formula	space group	system	functional	electronic relative permittivity εel provided to AMSET
hexagonal lithium peroxide	P6_3/mmc, hexagonal	-	perturbation theory (r2SCAN)	2.9
tetragonal As2Ga4GeSe	I-42m, tetragonal	-	perturbation theory (r2SCAN)	11.8
Zn4Se3S	R3m	-	perturbation theory (r2SCAN)	6.1
rhombohedral tetraarsenic trisulfide	R3m, rhombohedral	temperature: 600, bands: hse06, carriers: holes, doping: 21	perturbation theory (r2SCAN)	5.8
B3 magnesium telluride	-	temperature: 600, bands: hse06, carriers: electrons, doping: 19	perturbation theory (r2SCAN)	5.0
BaZrTe3	Pnma	temperature: 600, bands: hse06, carriers: electrons, doping: 19	perturbation theory (r2SCAN)	15.7
monoclinic BaP2Si	C2/c, monoclinic	-	perturbation theory (r2SCAN)	8.2